First-principles data

DFT (r2SCAN) predicts that Sc2Nb4Zn3C3 [C2/c] has a unit cell volume (48 atoms) of 725.3 Å³.
DFT (r2SCAN) gives Cd2Sn2BiAs3 [C2, monoclinic] a unit cell volume (Z = 2) of 488.4 Å³.
DFT-LDA gives BiCl5 [P6_3/mmc, hexagonal] a unit cell volume (12 atoms) of 344.1 Å³ and a volume per atom of 28.67 Å³.
r2SCAN+rVV10 predicts that Ga2TeSeS [Cc, monoclinic] has a conventional cell volume of 505.2 Å³ and a number of atoms in the cell of 20.
hybrid DFT (HSE06) gives Nb6Fe7 mu phase a cell volume (hexagonal axes) of 586.5 Å³ and a number of atoms in the cell of 39.
DFT (PBEsol) predicts that TaZrMo4 [F-43m] has a unit cell volume of 413.2 Å³ and a number of atoms in the cell of 24.
DFT (PBE) gives niobium nitride (NbN) [Fm-3m, cubic] a volume of the unit cell of 87.35 Å³, a number of formula units Z of 4 and a volume per atom of 10.92 Å³.
DFT (PBEsol) predicts that TaNb [Cmmm, orthorhombic] has a unit-cell volume of 70.47 Å³, a number of formula units Z of 2 and a volume per atom of 17.62 Å³.